First-principles data

| crystal | symmetry | method | E_above_hull [meV per atom] | cohesion energy [eV/atom] | total DOS at the Fermi energy [per eV per atom] | band-structure Sommerfeld coefficient γ_band [mJ/(mol K²)] | crystallographic density D_x [g/cm³] | energy of formation including the spin-orbit interaction [eV/atom] |
|---|---|---|---|---|---|---|---|---|
| RuRhPt | Imm2 | DFT (r2SCAN) | 29 | 5.82 | 1.06 | 7.53 | 15.64 | -0.012 |